First-principles data

* TlTh2Te6 (No. 71): r2SCAN+rVV10, for the best-conducting or the mean polarisation photon energy at which the interband ε_2 reaches 1 for the best-conducting or the mean polarization 1.01 eV
* KBaSb2O6 (No. 225): r2SCAN, for the best-conducting or the mean polarisation photon energy at which the interband ε_2 reaches 1 for the best-conducting or the mean polarization 3.90 eV, first plasmon energy E_p (best-conducting or mean polarisation) 2.03 eV
* YAl (Pm-3m): r2SCAN, for the best-conducting or the mean polarisation photon energy at which the interband ε_2 reaches 1 for the best-conducting or the mean polarization 0.43 eV, first plasmon energy E_p (best-conducting or mean polarisation) 13.70 eV